half-Heusler MgAuSn [F$\bar{4}$3m, cubic] (wavelength: 633, thickness: 10) was studied in PBEsol, from the optical spectrum, where its plasma energy of the free electrons equals 6.63 eV.

Within r2SCAN, from the optical spectrum, tetragonal Mo$_{3}$Si [P4$_{2}$/nbc, tetragonal] is found to have a plasma energy of the free electrons of 2.35 eV.

orthorhombic FeIr$_{5}$ [Cmmm, orthorhombic] was studied in r2SCAN, from the optical spectrum, where its plasma energy of the free electrons equals 4.53 eV.

Rh2In5 [C2/m] was studied in r2SCAN, from the optical spectrum, where its plasma energy of the free electrons equals 4.11 eV.

SrInBi [P4/nmm] was studied in r2SCAN, from the optical spectrum, where its plasma energy of the free electrons equals 2.61 eV.

Within r2SCAN, from the optical spectrum, CsPrCuTe3 [Cmcm] is found to have a plasma energy of the free electrons of 1.79 eV.

Within r2SCAN, from the optical spectrum, Mn6Fe7 [R-3m] (wavelength: 633, thickness: 10) is found to have a plasma energy of the free electrons of 2.00 eV.